DFT results

With PET-OMat-S (machine-learned potential), we obtain for Rh2MnSi [Fm-3m] a unit-cell volume (16 atoms) of 213.4 Å³. Calculations on Ca6InGaO2 [#225] with N12 yield a cell volume of 871.6 Å³, a number of formula units Z of 4 and a volume per atom of 21.79 Å³. Calculations on PdCu2H2 [#139] with r2SCAN yield a unit cell volume (Z = 2) of 88.70 Å³ and a volume per atom of 8.870 Å³. With PBEsol, we obtain for CrRh2Te4 [#12] a cell volume (14 atoms) of 303.7 Å³. With PET-MAD-S 1.6 (machine-learned potential), we obtain for CuO [#131] a unit cell volume of 42.70 Å³ and a number of formula units Z of 2. With r2SCAN+U+rVV10, we obtain for CuTiCl6 [#2] a unit cell volume (Z = 2) of 376.6 Å³. Calculations on NaO [#189] with PBE yield a unit cell volume (12 atoms) of 153.6 Å³. With r2SCAN, we obtain for rock-salt CsH a unit cell volume (8 atoms) of 259.3 Å³.